Within TM, tetragonal BaAuCdGe2 (No. 119) is found to have a cell volume V (Z = 2) of 228.0 Å³. Within optB88-vdW, cubic ZrV4W (No. 216) is found to have a cell volume V of 365.1 Å³, a number of atoms in the cell of 24 and a volume per atom of 15.21 Å³. orthorhombic Na4Ni2O5 (No. 70) was studied in PBE+U, where its cell volume V equals 1052 Å³, its number of formula units Z equals 8 and its volume per atom equals 11.95 Å³. Within optB88-vdW, cubic KTaO3 is found to have a cell volume V (5 atoms) of 64.55 Å³. Within PET-MAD-S 1.6 (machine-learned potential), monoclinic ordered Cs0.2Rb0.2Li0.6I (No. 8) is found to have a cell volume V (20 atoms) of 751.6 Å³. Within PBEsol, rhombohedral ordered GeS1.5Te0.5 (No. 166) is found to have a cell volume V (hexagonal axes, 36 atoms) of 763.3 Å³. Within Stillinger-Weber (force field), orthorhombic CdZnSeTe (No. 25) is found to have a cell volume V of 112.0 Å³ and a number of formula units Z of 1. Within r2SCAN, cubic Zr5SnN8 (No. 216) is found to have a cell volume V (Z = 4) of 760.6 Å³ and a volume per atom of 13.58 Å³.